Task: estimate the DFT-r2SCAN result for Ga6GeTe10 (C2, #5).
Answer: r2SCAN band gap before spin-orbit correction 1.07 eV

Q: What does DFT-r2SCAN give for Li3At2Cl (Imm2, #44)?
A: The r2SCAN band gap before spin-orbit correction is 3.68 eV.

Task: estimate the DFT-r2SCAN result for C13H8N2O5 (Fdd2, #43).
Answer: r2SCAN band gap before spin-orbit correction 2.40 eV

Task: estimate the DFT-r2SCAN result for In2Nb3F9 (C2/m, #12).
Answer: r2SCAN band gap before spin-orbit correction 1.55 eV

Task: estimate the DFT-r2SCAN result for Y2TeO6 (P321).
Answer: r2SCAN band gap before spin-orbit correction 4.06 eV

Q: What does DFT-r2SCAN give for hexagonal phosphoric anhydride?
A: The r2SCAN band gap before spin-orbit correction is 6.52 eV.
Measurements on P4O10 (amorphous) find an optical gap of 8.6 eV (UV absorption edge).

Task: estimate the DFT-r2SCAN result for Sb6O13 (P21/m, #11).
Answer: r2SCAN band gap before spin-orbit correction 2.13 eV

Q: What does DFT-r2SCAN give for CsGeSbBr6 (P312, #149)?
A: The r2SCAN band gap before spin-orbit correction is 3.01 eV.

Q: What does DFT-r2SCAN give for Y9InSi3S21 (R3, #146)?
A: The r2SCAN band gap before spin-orbit correction is 2.42 eV.

Q: What does DFT-r2SCAN give for AgPtAsS2 (Cmc21, #36)?
A: The r2SCAN band gap before spin-orbit correction is 0.24 eV.

Task: estimate the DFT-r2SCAN result for C8H10F3N3O4 (P1, #1).
Answer: r2SCAN band gap before spin-orbit correction 4.43 eV

Q: What does DFT-r2SCAN give for Ca3GeCl8 (R-3m, #166)?
A: The r2SCAN band gap before spin-orbit correction is 3.99 eV.